Computed values

* Ti2Ta (P-1): r2SCAN meta-GGA cell volume V 105.6 Å³, number of atoms in the cell 6
* Li3Sc4O5 (P-3m1): r²SCAN+rVV10 cell volume V (12 atoms) 150.0 Å³
* Ga3P2As (Imm2): DFT-LDA cell volume V 249.1 Å³, number of formula units Z 2
* Al (I4_1/amd): PET-OMAD-S (machine-learned potential) cell volume V (4 atoms) 75.05 Å³
* LaCu3Sn2 (P6/mmm): DFT (PBE) cell volume V (Z = 1) 122.7 Å³, volume per atom 20.45 Å³
* AuPbCl3 (Pm): DFT (PBEsol) cell volume V (Z = 1) 157.2 Å³
* Ca4RuO6 (R-3c): r2SCAN meta-GGA cell volume V (hexagonal axes) 837.5 Å³, number of formula units Z 6
* Mg4Sb2Se (P4/mmm): PET-OMat-S (machine-learned potential) cell volume V (7 atoms) 191.5 Å³